Formula	Space group	Method	Ordinary-ray index of refraction at a wavelength of 589 nm	n (E ∥ c, λ = 589 nm)
Ga3O3N	R-3m	r2SCAN shifted to the HSE06 gap	2.04	2.08
Na4Hf2Ge3O12	R-3c	r2SCAN shifted to the HSE06 gap	1.74	1.72